Simulation summary

HSE06 hybrid DFT run on Al5NP4 (I-4) finished: cell volume V = 357.0 Å³, number of atoms in the cell = 20
r2SCAN meta-GGA run on aluminum tantalate (P-4m2, No. 115) finished: cell volume V (Z = 1) = 58.89 Å³
r2SCAN meta-GGA run on antiperovskite Ti3AlN finished: cell volume = 69.50 Å³, number of atoms in the cell = 5
MEAM (force field) run on MnNi2 (I4/mmm, No. 139) (remark: not the ground state) finished: unit cell volume = 68.58 Å³, number of atoms in the cell = 6
GGA-PBEsol run on ZrIrRhIn (I-4m2, No. 119) finished: unit cell volume = 133.4 Å³, number of formula units Z = 2
DFT-LDA run on Sc2AlN3 (Immm, No. 71) finished: unit-cell volume = 120.4 Å³, number of formula units Z = 2
r2SCAN+U run on Li5Fe7O12 (P2/m, No. 10) finished: unit-cell volume (24 atoms) = 224.2 Å³
r2SCAN meta-GGA run on yttrium pyrogermanate (P-1, No. 2) finished: conventional cell volume (44 atoms) = 564.5 Å³, volume per atom = 12.83 Å³